DFT results

Zr₄AlSi (No. 124) / r²SCAN / unit cell volume: 242.3 Å³ / number of formula units Z: 2
NbCrAlC (No. 186) / PET-OMat-S (machine-learned potential) / unit cell volume (8 atoms): 104.8 Å³ / volume per atom: 13.10 Å³
K₂NaS₃ (No. 38) / r²SCAN+rVV10 / unit cell volume (24 atoms): 652.1 Å³
PtAg₃HgCu₃ (No. 47) / r²SCAN / volume of the unit cell (Z = 1): 122.6 Å³ / volume per atom: 15.33 Å³
TaVP₂ (No. 25) / GGA-PBEsol / unit cell volume: 56.98 Å³ / number of formula units Z: 1 / volume per atom: 14.25 Å³
4H-Au (P63/mmc) / EAM (force field) / unit cell volume: 68.03 Å³ / number of atoms in the cell: 4
Pd₂Te₂IBr₃ (No. 6) / r²SCAN+D3(BJ) / unit cell volume: 220.6 Å³ / number of formula units Z: 1
Ir9O (P21/m) / r²SCAN / unit cell volume: 282.0 Å³ / number of formula units Z: 2
MoRu₃RhAl₃ (No. 38) / r²SCAN / unit cell volume (Z = 2): 218.6 Å³
BaSrZr2O6 (Cmmm) / HSE06 / unit-cell volume: 287.0 Å³ / number of formula units Z: 2
Sc₃GaO (No. 221) / PET-OMat-S (machine-learned potential) / cell volume V (Z = 1): 83.09 Å³
LiAg₄Cl₅ (No. 2) / PBE+D4 / unit cell volume (10 atoms): 204.2 Å³ / volume per atom: 20.42 Å³